r2SCAN+U+rVV10 run on cesium potassium manganese chloride (Cs3KMn2Cl8) in P-3m1 finished: hole effective mass in the ab plane = 5.5 m_e
r2SCAN+rVV10 run on sodium calcium neptunium chloride (Na2CaNpCl8) in P2/m finished: hole effective mass at 5° from the a axis = 9.9 m_e, m*_h,b = 19 m_e, effective hole mass along a direction tilted 5° from the normal to the a–b plane = 26 m_e
r²SCAN run on Ce2PuO6 in P-3m1 finished: hole effective mass in the ab plane = 12 m_e, hole effective mass along the c axis = 6.3 m_e
r²SCAN run on cesium platinum telluride (Cs4PtTe) in P4/mmm finished: hole effective mass in the ab plane = 6.9 m_e, hole effective mass along the c axis = 47 m_e
r2SCAN+rVV10 run on PtGeS4 in C2/m finished: m_h* normal to the bc plane = 0.59 m_e, m*_h,b = 0.66 m_e, hole effective mass along the c axis = 1.7 m_e
r²SCAN run on potassium chromium hydride (KCrH4) in P-1 finished: hole effective mass at 3° from the a axis = 6.8 m_e, hole mass 16° off [111] = 13 m_e
r2SCAN+rVV10 run on calcium magnesium iodide (CaMg2I6) in C2/m finished: [10−1] hole mass = 0.51 m_e, m*_h,b = 2.4 m_e, hole mass 24° off [101] = 2.6 m_e
r2SCAN+U+rVV10 run on Na2MnCl5 in Cmcm finished: hole effective mass along a = 0.66 m_e, hole effective mass along the c axis = 18 m_e
r²SCAN run on Na2SnIr2S6 in C2/m finished: hole effective mass at 8° from the a* axis = 0.91 m_e, m*_h,b = 1.3 m_e, effective mass of holes at 8° to the c-axis = 5.8 m_e
r2SCAN+rVV10 run on lithium barium lanthanum selenide (LiBaLaSe3) in Cmcm finished: m*_h,b = 0.96 m_e, hole effective mass along a = 1.6 m_e, hole effective mass along the c axis = 3.2 m_e
r2SCAN+rVV10 run on Ba2SSe in R-3m finished: hole effective mass in the ab plane = 0.98 m_e, hole effective mass along the c axis = 0.94 m_e
r²SCAN run on BRbS4U in P2_1/m finished: m*_h,b = 3.8 m_e, hole mass 11° off [10−1] = 38 m_e
r2SCAN+rVV10 run on Cl2O11Te4Zr2 in P-1 finished: hole mass 20° off [101] = 0.58 m_e, hole mass 7° off [1−1−1] = 1.3 m_e, hole mass 17° off [110] = 2.0 m_e
r²SCAN run on Ba3Cl2O5W in Cmcm finished: hole effective mass along a = 1.5 m_e, hole effective mass along the c axis = 2.1 m_e
r²SCAN run on hafnium nickel gallium antimonide (Hf2Ni2GaSb) in I-42d finished: hole effective mass in the ab plane = 0.84 m_e, hole effective mass along the c axis = 0.87 m_e
r²SCAN run on Cs3TlF6 in I4/mmm finished: hole effective mass in the ab plane = 1.1 m_e
r²SCAN run on DyN7Si4Sr in P6_3mc finished: hole effective mass in the ab plane = 5.8 m_e, hole effective mass along the c axis = 0.81 m_e
r²SCAN run on CrLa2O2Se2 in P-1 finished: hole effective mass at 3° from the a axis = 1.1 m_e, hole mass 19° off [01−1] = 12 m_e, hole mass 12° off [1−1−1] = 16 m_e
r2SCAN+U run on Sr2FeSbO6 in P-1 finished: hole mass 5° off [01−1] = 0.63 m_e, hole mass 5° off [011] = 0.66 m_e
r²SCAN run on potassium magnesium plutonium oxide (K3MgPu2O9) in P-3m1 finished: hole effective mass in the ab plane = 4.9 m_e, hole effective mass along the c axis = 9.1 m_e
r²SCAN run on Ca2SnO4 in P42/ncm finished: hole effective mass in the ab plane = 3.7 m_e, hole effective mass along the c axis = 14 m_e
r2SCAN+rVV10 run on cesium nickel chromium sulfide (Cs2NiCrS4) in Fddd finished: hole effective mass along a = 1.1 m_e, m*_h,b = 3.4 m_e
r2SCAN+U run on Ca3Mn2O7 in Cmc21 finished: m*_h,b = 7.1 m_e, hole effective mass along the c axis = 7.4 m_e, hole effective mass along a = 8.7 m_e
r²SCAN run on magnesium cadmium sulfide (MgCdS2) in Cm finished: m*_h,b = 0.49 m_e, effective hole mass along a direction tilted 22° from the normal to the a–b plane = 1.7 m_e, hole effective mass at 22° from the a axis = 4.7 m_e